Calculated properties

Compound & Symmetry & System & Theory & Remark & Result \\
\hline
Bi6Zn3Fe4O24 & #2 & - & r2SCAN+U shifted to the HSE06 gap & - & calculated absorption threshold measured from the band-gap energy 0.29 eV; direct absorption onset at α = 10 μm⁻¹ 2.09 eV; coefficient of direct absorption for 589 nm light 10 per μm; maximum theoretical PV efficiency for a 0.5-micrometer-thick absorber (direct absorption only) 23.5 % \\
ZrTi2Ni4As4 & #6 & conduction-band electrons & HSE06+SOC & - & 300 K Seebeck coefficient when doped to 1e+18 carriers per cubic centimeter 0 uV/K; 300 K Seebeck coefficient when doped to 1e+19 carriers per cubic centimeter -1 uV/K; 300 K Seebeck coefficient when doped to 1e+20 carriers per cubic centimeter -6 uV/K; 300 K Seebeck coefficient when doped to 1e+21 carriers per cubic centimeter -22 uV/K \\
CuAlTeSe & #24 & conduction-band electrons & HSE06+SOC & - & maximum power factor divided by relaxation time at 600 K with a Seebeck coefficient magnitude of at least 100 μV/K 4.7 ×10¹⁰ W/(m K² s); maximum power factor divided by relaxation time at 900 K with a Seebeck coefficient magnitude of at least 100 μV/K 10 ×10¹⁰ W/(m K² s) \\
In4AlAs3Sb2 & #160 & +0.75% biaxial strain in the (0001) plane & MACE-MPA-0 (machine-learned potential) & - & frequency of the lowest Γ-point optical mode (negative values denote imaginary frequencies) 26.97 cm-1 \\
La4Zr3O12 & P1 & Ni on Zr's site, site 1a at 0.84 0.7 0.46 & r2SCAN with HSE06 band edges & - & 0–0 transition energy for electron capture starting from charge state -1 3.37 eV; reorganization energy for electron capture by the q = -1 defect 1.30 eV; ⟨ħω⟩ (e⁻ capture, initial q = -1) 63 meV; lower limit on the Huang–Rhys factor for electron capture by a center of charge -1 20.5; classical nonradiative multiphonon (NMP) barrier for electron capture in charge state -1 0.82 eV; peak photon energy emitted if electron capture by the -1 charge state is radiative 2.07 eV \\
Tl2NiRh3F12 & #166 & - & HSE06 & - & calculated single-spin-channel band gap 3.56 eV \\
SmZnTl (11-21) surface & #194 & a half layer of Sm termination above ZnTl & r²SCAN & - & directionally averaged tensile surface stress 1.3 N/m \\
Rb32ThTi7O32 (110) surface & #1 & - & r²SCAN & - & surface energy per unit area 0.3 J m⁻² \\
Mg(AsF6)2 & #2 & mobile holes (h⁺) & r2SCAN+SOC & The holes are so heavy that they may hop rather than move in bands, which the calculation assumes & 300 K Seebeck coefficient when doped to 1e+18 carriers per cubic centimeter 855 uV/K; 300 K Seebeck coefficient when doped to 1e+19 carriers per cubic centimeter 656 uV/K; 300 K Seebeck coefficient when doped to 1e+20 carriers per cubic centimeter 458 uV/K; 300 K Seebeck coefficient when doped to 1e+21 carriers per cubic centimeter 263 uV/K \\
CrMn6SnN2 & #123 & - & r²SCAN & metallic, and in good metals electrons carry most of the heat & B/G 1.61; longitudinal speed of sound 5.37 km/s; transverse wave speed c_T 3.13 km/s; average elastic wave velocity v_m 3.48 km/s; Debye temperature θ_D 438 K; amorphous limit of the lattice thermal conductivity 1.2 W/(m K) \\
YCrO4 & #98 & - & r2SCAN+U & - & on-site magnetic moment m_Cr 0.80 μB \\
YSc2Sn & Cmcm & - & r²SCAN & - & bulk modulus B_0 65 GPa \\
Th2Cu2In & P4/mbm & - & r²SCAN & - & bulk modulus B_0 90 GPa \\
AlP (110) covered by HfSi2 & - & - & r²SCAN & - & areal energy density of the interface 0.84 J m⁻² \\
HfCuAuZn & #216 & - & r²SCAN & - & V/N 16 A^3/atom \\
KNdS2 (10-14)/BaBiO3 (010) heterojunction & - & - & r2SCAN+rVV10 with HSE06 band edges & 4f levels left out & valence band step from the substrate to the film -0.13 eV; conduction band step from the substrate to the film 2.36 eV \\